First-principles data

When a (1 0 0)-oriented FeNdO₃ perovskite surface (outermost layer 2 O, subsurface Nd) is calculated with r2SCAN+U (remark: 4f levels left out), the calculated surface electronic gap is 2.45 eV. We ran r2SCAN+rVV10 on the (1110) surface plane of MgHg₄Te₅ (magnesium mercury telluride) (I-4m2, tetragonal) (outermost layer MgHg₄Te₅, subsurface MgHg₄Te₅) and found that its calculated surface electronic gap is 0.10 eV. We ran r2SCAN+rVV10 on the (0 1 0) surface plane of ZnScInSe₃ (zinc scandium indium selenide) (Cmcm, orthorhombic) (outermost layer a half layer of In, subsurface 2 Se) and found that its calculated surface electronic gap is 1.34 eV. We ran r2SCAN+rVV10 on a (11-20)-oriented TaCu₃Te₃Se surface (R3m, rhombohedral) (outermost layer Te, subsurface a half layer of Cu and CuTaTeSe) and found that its calculated surface electronic gap is 1.22 eV. We ran r2SCAN+rVV10 on a (0 1 0)-oriented Rb₂SiAs₂ surface (Ibam, orthorhombic) (outermost layer Rb, subsurface As) and found that its calculated surface electronic gap is 1.31 eV. We ran r2SCAN meta-GGA on a (10-10)-oriented hexagonal PuH₃ surface (P6₃/mmc, hexagonal) (outermost layer a half layer of H, subsurface PuH₂) and found that its calculated surface electronic gap is 0.17 eV. We ran r2SCAN+rVV10 on the (101) surface of Ba2ZnSe3 (Pnma) (ending in half a plane of Zn over 2 Se) and found that its calculated surface electronic gap is 1.82 eV. We ran r2SCAN+rVV10 on a (0 0 1)-oriented GdOBr surface (P4/nmm, tetragonal) (outermost layer Br, subsurface Gd) and found that its calculated surface electronic gap is 4.21 eV.